## rhombohedral TaSe2 (space group R-3m, #166)
r²SCAN+rVV10 results
isochoric heat capacity CV at T = 50 K: 23.1 J/(mol K)
isochoric heat capacity CV at T = 100 K: 49.5 J/(mol K)
isochoric heat capacity CV at T = 200 K: 66.6 J/(mol K)
isochoric heat capacity CV at T = 298 K: 71.1 J/(mol K)

## orthorhombic ZnInGaO4 (space group Cmcm, #63)
r²SCAN results
isochoric heat capacity CV at T = 50 K: 23.1 J/(mol K)
isochoric heat capacity CV at T = 100 K: 58.8 J/(mol K)
isochoric heat capacity CV at T = 200 K: 108.5 J/(mol K)
isochoric heat capacity CV at T = 298 K: 135.1 J/(mol K)
isochoric heat capacity CV at T = 600 K: 162.4 J/(mol K)
isochoric heat capacity CV at T = 1000 K: 170.1 J/(mol K)

## orthorhombic GdRu2B2 (space group Fddd, #70)
r²SCAN results
isochoric heat capacity CV at T = 50 K: 26.5 J/(mol K)
isochoric heat capacity CV at T = 100 K: 54.0 J/(mol K)
isochoric heat capacity CV at T = 200 K: 84.5 J/(mol K)
isochoric heat capacity CV at T = 298 K: 100.5 J/(mol K)
isochoric heat capacity CV at T = 600 K: 117.0 J/(mol K)
isochoric heat capacity CV at T = 1000 K: 122.0 J/(mol K)

## orthorhombic MgV2O6 (space group Amm2, #38)
r²SCAN results
isochoric heat capacity CV at T = 50 K: 27.9 J/(mol K)
isochoric heat capacity CV at T = 100 K: 63.9 J/(mol K)
isochoric heat capacity CV at T = 200 K: 123.3 J/(mol K)
isochoric heat capacity CV at T = 298 K: 158.4 J/(mol K)
isochoric heat capacity CV at T = 600 K: 201.6 J/(mol K)
isochoric heat capacity CV at T = 1000 K: 215.1 J/(mol K)
experiment: MgV2O6 (C2/m): heat capacity 39.47 cal/(mol K) (298 K)